DFT results

| compound | symmetry | theory | result |
|---|---|---|---|
| AgCuNi2F8 | Cmmm, no. 65 | r2SCAN+U | V_zz at the Ni nucleus -2.37 ×10²¹ V/m²; EFG asymmetry parameter η at the Ni site 0.16; abs(C_Q) for Ni 9.29 MHz; maximum nickel nuclear quadrupole resonance (NQR) frequency 4.66 MHz |
| MgHf(SO4)3 | R3c, no. 161 | r²SCAN | V_zz at the Mg nucleus 0.107 ×10²¹ V/m²; EFG asymmetry parameter η at the Mg site 0.00; abs(C_Q) for Mg 0.513 MHz; maximum magnesium nuclear quadrupole resonance (NQR) frequency 0.154 MHz; V_zz at the Hf nucleus 3.03 ×10²¹ V/m²; EFG asymmetry parameter η at the Hf site 0.00 |